With r²SCAN+U, we obtain for the (001) surface of CaV2O4 (C2221) (ending in O over V, from the bulk band edges) an E_vac − E_CBM of 2.94 eV.

With WC, we obtain for a (001) slab of SnSSe (F-43m) (10.6 Å slab) an E_vac − E_CBM of 5.39 eV.

Calculations on a (110) slab of MgFeSi2O6 (C2/c) (top layer O, then Fe, from the bulk band edges) with HSE06 yield an E_vac − E_CBM of 2.57 eV.

With HSE06, we obtain for a (110) slab of ordered Mg0.75Hg0.25Te (P-43m) (top layer Mg2Te2, then MgHgTe2, from the bulk band edges) an E_vac − E_CBM of 4.03 eV.

With HSE06, we obtain for a (100) slab of MgMnGa4Se8 (P-4) (top layer Se, then half a layer of Se and MgGa2, from the bulk band edges) an E_vac − E_CBM of 4.28 eV.

With HSE06, we obtain for a (01-18) slab of Rb2SrCr2O8 (R-3m) (top layer 2 O, then RbO, from the bulk band edges) an E_vac − E_CBM of 2.93 eV.

Calculations on a (11-20) slab of Ba2EuTaO6 (R-3) (top layer half a layer of O, then O, from the bulk band edges) with r²SCAN yield an E_vac − E_CBM of 4.85 eV.

Calculations on a (100) slab of ordered InAs0.875P0.125 (F-43m) (top layer half a layer of In, then 4 As, from the bulk band edges) with r²SCAN+rVV10 yield an E_vac − E_CBM of 4.53 eV.